Computed values

We ran DFT-LDA on Na6CS (#187) and found that its volume of the unit cell is 158.5 Å³ and its number of atoms in the cell is 8.